At the r2SCAN with HSE06 band edges level, the point defect S$_{\mathrm{Ga}}$ in Ga$_5$As$_3$S$_3$ (space group Pmm2) (2h site at (0.5, 0.17, 0.5), under the most favorable growth conditions for the defect) shows a formation energy with Fermi level in mid gap of 2.74 eV.
At the r2SCAN with HSE06 band edges level, the point defect P$_{\mathrm{Sn}}$ in chalcopyrite-type zinc tin diphosphide (under the most favorable growth conditions for the defect) shows a formation energy with Fermi level in mid gap of 1.15 eV.